According to r²SCAN, Co3Rh in Pmm2 has a computed electronic band gap of 0.00 eV.

According to HSE06, TiIn2O5 in Pnma has a computed electronic band gap of 3.69 eV.

At the HSE06 level, K2Cr2TiSe6 in C2/m shows a computed electronic band gap of 1.21 eV.

At the LDA level, AgGaTe2O8 in C2/m (on the lattice of AgInTe2O8) (remark: doubtful: the gap is so narrow that the bands may be crossed or inverted) shows a computed electronic band gap of 0.08 eV.

According to r2SCAN+rVV10, C18H18Cl2N2O2 in P-1 (-3% biaxial strain parallel to (010), zero out-of-plane strain) has a computed electronic band gap of 2.81 eV.

According to r2SCAN+rVV10, IrRhSe3 in R-3 (ISPIN = 1) has a computed electronic band gap of 0.24 eV.

According to HSE06, Mg2Ba2P3 in C2/m has a computed electronic band gap of 0.93 eV.

At the GW (G₀W₀@r2SCAN) level, SnZr3SSe7 in P3m1 shows a computed electronic band gap of 1.16 eV.

According to HSE06, AuCs in P2_13 has a computed electronic band gap of 2.61 eV. As measured, AuCs (CsCl type, Pm-3m) has an optical gap of 2.6 eV (298 K).

According to HSE06, Pb3(B3O7)(NO3) in Pnma (on the r2SCAN structure) has a computed electronic band gap of 4.49 eV.

At the HSE06 level, HfTa3N6 in P21/m shows a computed electronic band gap of 0.00 eV.

At the PBEsol+DMFT level, Ir6CrMo in P4/mmm (under uniaxial strain of -1.5% in the [100] direction) shows a computed electronic band gap of 0.00 eV.

According to HISS, GaAgMg2Se4 in I-42m has a computed electronic band gap of 2.92 eV.

According to HSE06, defect chalcopyrite Ga2ZnSe4 has a computed electronic band gap of 2.52 eV. In experiments on it, the band gap is 2.2 eV (defect chalcopyrite, 298 K, approximate).

According to HSE06, Zn3Be3Se4S2 in P1 has a computed electronic band gap of 3.87 eV.

At the HSE06 level, TbK3Si2O7 in P6_3/mcm (remark: 4f levels left out) shows a computed electronic band gap of 5.30 eV.